Crystal; Space group; Theory; B p partial density of states at the Fermi level [per eV per atom of any kind]
tetragonal K₂B₁₁C; P4mm; r²SCAN; 0.122